Calculated properties

At the r²SCAN level, CaTaF7 (P21/m) shows a highest lattice vibrational frequency of 670 cm-1, a frequency of the uppermost LO branch as q → 0 of 669 cm-1, a mean phonon frequency of 299 cm-1, a θD (from mean phonon frequency) of 574 K, a largest gap in the phonon spectrum of 26 cm-1 and a zero-point energy of 55.6 meV/atom.
According to r²SCAN, Zn2SiTe4 (I-4) has a calculated minimum direct band gap of 1.39 eV.
According to r2SCAN+rVV10, BaTiO3(010) [Amm2] with a XeF4(10-2) [P21/c] overlayer has a W_sep of 1.46 J/m^2, a smallest cross-interface atomic separation of 1.91 angstrom and an interface dipole of 2.11 eV.
At the r2SCAN+rVV10 level, CsAu2As (Cmcm) shows an effective mass of electrons of 0.21 m_e.
According to r²SCAN, zinc-blende CdS (F-43m) has a gravimetric heat capacity (T = 300 K) of 0.322 J/g·K.
According to r²SCAN, Zr_Co at the CoSi2(001)/Si(001) interface with 0.5 ML Co (1.69×10¹⁴ atoms/cm²) (remark: another sort of site lies lower; the contact is strongly strained; a lone dopant may differ; an idealized interface; this method failed its lab check) has an interface segregation energy with respect to a bulk-like site in CoSi2 of -2.17 eV.
At the r2SCAN+rVV10 level, InF4 (C2/m) shows an a-axis hole mass mh,a of 30 m_e.
At the r²SCAN level, Sr2MnPd4As3 (P-4m2) shows a Drude plasma frequency of 2.89 eV, a r.m.s. Fermi speed of 3.63 ×10⁵ m/s, a resistivity–mean free path product (ρλ) of 23.1 ×10⁻¹⁶ Ω m², a minimum plasma energy ħω_p of 2.37 eV, a ħω_p (max) of 3.11 eV and a product of bulk resistivity and mean free path (ρ0λ) along the optimal axis of 19.6 ×10⁻¹⁶ Ω m².
At the r2SCAN+rVV10 level, TlAlF4 (P4/mmm) shows an enthalpy of formation of -3.30 eV per atom.
At the r2SCAN with HSE06 band edges level, CuS on a 6H-SiC(0001) substrate (remark: this method failed its lab check) shows a ΦBn of 0.92 eV and a ΦBp of 1.98 eV.
According to r2SCAN+rVV10, La3BiPN (P21/m) has a main component Vzz of the EFG tensor at Bi of 26.4 ×10²¹ V/m², an EFG asymmetry parameter η at the Bi site of 0.37, a Bi quadrupolar coupling constant CQ (absolute value) of 269 MHz, a highest Bi NQR frequency of 44.4 MHz, a main component Vzz of the EFG tensor at P of 0.64 ×10²¹ V/m² and an EFG asymmetry parameter η at the P site of 0.03.
At the PET-OMat-S (machine-learned potential) level, Rb2KTlCl4 (P2/m) shows an enthalpy of formation of -1.86 eV per atom.
At the r²SCAN level, Ti2IrPt (P4/mmm) shows a σ_abs/V for a small spherical nanoparticle in water at λ = 400–700 nm of 11 μm²/μm³ and a σ_abs/V for a small spherical nanoparticle in water at λ = 700–1350 nm of 5.1 μm²/μm³.
At the r²SCAN level, Nb3RuPt2 (Pmma) shows a mean Bader atomic volume of niobium of 13.3 Å³, a mean Bader atomic volume of ruthenium of 17.5 Å³ and a mean Bader atomic volume of platinum of 19.7 Å³.
According to r²SCAN, LaRhCuGa2 (P4/nmm) has an enthalpy of formation of -0.69 eV per atom.
According to r2SCAN with HSE06 band edges, Ba-site La (La_{Ba}) in BaCuSeF (P4/nmm) (at the defect's most favorable μ limit) (remark: further charges may be stable) has a formation energy (charge +1, Fermi level at VBM) of -0.28 eV.
According to r2SCAN+rVV10 shifted to the HSE06 gap, C3H11N11O3 (P-1) has a n(589 nm) at 10° from the a axis of 1.56, a principal refractive index at 589 nm (axis inclined 25° to c) of 1.80 and a refractive index for 589 nm light polarised at an angle of 43° to the b-axis of 1.83.
At the Boltzmann equation in r2SCAN+rVV10 level, Hf4PdC3 (P63/mmc) (temperature: 300, grain: 20) shows a r2SCAN Boltzmann-equation mean phonon linewidth relative to frequency at 300 K of 1.25 % and a coherence fraction κC/(κP + κC) at 300 K from r2SCAN BTE calculations of 1.86 %.
At the HSE06 level, ordered AlP0.75Sb0.25 (R3m) shows a calculated minimum direct band gap of 1.405 eV.
According to r²SCAN, TaNbIrPd (Pmmm) has an ε″ (interband, 3 eV) of 17 and an ε″ (interband, 5 eV) of 12.
At the HSE06 (on a learned potential's structures, which DFT didn't relax again where its forces were small, with any size correction from that potential's own relaxations, and in HSE06's lattice) level, α-Zn3(PO4)2 (remark: here with no correction for the supercell's size) shows a HSE06 hydrogen interstitial migration energy for three-dimensional diffusion of 0.845 eV.
At the r²SCAN level, Mg3Ga7 (C2/m) shows an enthalpy of formation of -0.05 eV per atom.
According to HLE16, CaAgGaTe3 (Cm) has an effective mass of electrons of 0.34 m_e.
At the r²SCAN level, ordered BeTe0.6Se0.4 (I-4m2) shows a mean Bader atomic volume of beryllium of 2.7 Å³, a mean Bader atomic volume of tellurium of 40.5 Å³ and a mean Bader atomic volume of selenium of 34.3 Å³.